Compound & Symmetry & Method & Unit cell volume (20 atoms) [Å³] \\
\hline
Ca$_2$YOsO$_6$ & #14 & r²SCAN & 256.6 \\